Computed values

SrBiS$_{2}$F (P4/nmm), chlorine atom occupying a sulfur lattice site, growth environment most conducive to this defect, lattice site 2c (0.25, 0.25, 0.81)
functional: r2SCAN+rVV10 with HSE06 band edges
remark: further charges may be stable; By its imaginary polar vibration the perfect crystal would distort at 0 K, and these numbers are for the undistorted form
E$_{form}$ at the VBM (q = +1): -0.90 eV

AuSbTe (C2/c)
functional: r2SCAN+rVV10
theoretical density: 9.09 g/cm^3
energy relative to competing phases: -37 meV per atom
energy of cohesion: 3.16 eV per atom

Ni2CuIn (I-4m2)
functional: DFT (PBEsol)
room-temperature resistivity: 6.9 μΩ·cm

YBiO$_{4}$ (C2/c), p-type transport
functional: HSE06+SOC
thermopower at 300 K for a doping level of 1e+18 cm⁻³: 677 μV/K
thermopower at 300 K for a doping level of 1e+19 cm⁻³: 479 μV/K
thermopower at 300 K for a doping level of 1e+20 cm⁻³: 285 μV/K
thermopower at 300 K for a doping level of 1e+21 cm⁻³: 120 μV/K

CsCl-type ScCo
functional: r2SCAN meta-GGA
phonon free energy F$_{ph}$(50 K): 36 meV per atom
phonon free energy F$_{ph}$(100 K): 34 meV per atom
phonon free energy F$_{ph}$(200 K): 19 meV per atom
phonon free energy F$_{ph}$(298 K): -6 meV per atom
phonon free energy F$_{ph}$(600 K): -125 meV per atom
phonon free energy F$_{ph}$(1000 K): -342 meV per atom

Cr(110) deposited on sinoite-type Si$_{2}$N$_{2}$O(110)
functional: r2SCAN+rVV10
remark: this method failed its lab check
interfacial cleavage energy: 2.44 J/m2
W$_{adh}$ (upper limit 2 × metal surface energy): 2.44 J/m2
wetting angle: 103 deg

Rb$_{3}$ThCl$_{7}$ (Cm)
functional: r2SCAN+rVV10
average volume per atom: 33.9 Å^3/atom

NiBi$_{2}$/4H-SiC(000-1) metal-semiconductor junction
functional: r2SCAN meta-GGA
interface energy: 1.07 J/m2

C$_{12}$H$_{12}$Na$_{2}$O$_{14}$Rb$_{2}$ (P-1)
functional: r2SCAN+rVV10
elastic stiffness C24: 12.5 GPa
elastic stiffness C25: 9.1 GPa
elastic stiffness C26: 8.9 GPa
elastic stiffness C34: 12.1 GPa
elastic stiffness C35: 5.6 GPa
elastic stiffness C36: 9.2 GPa

LiGaSi$_{2}$O$_{6}$ clinopyroxene (C2/c), p-type transport
functional: HSE06+SOC
thermopower at 900 K for a doping level of 1e+18 cm⁻³: 831 μV/K
thermopower at 900 K for a doping level of 1e+19 cm⁻³: 633 μV/K
thermopower at 900 K for a doping level of 1e+20 cm⁻³: 435 μV/K
thermopower at 900 K for a doping level of 1e+21 cm⁻³: 238 μV/K

C$_{10}$H$_{9}$BrClNO$_{2}$ (P2$_{1}$)
functional: r2SCAN meta-GGA
band gap E$_{g}$ neglecting spin-orbit coupling (r2SCAN): 4.14 eV

La4PdGa3 (Pmm2)
functional: r2SCAN meta-GGA
energy above the ground-state hull: 37 meV per atom
energy of cohesion: 4.23 eV per atom
theoretical density: 6.63 g/cm^3